DFT results

Compound & Space group & Method & Total spin moment [μB per formula unit] \\
\hline
Cr$_3$B$_4$ & Immm & DFT (PBE) & 0.00 \\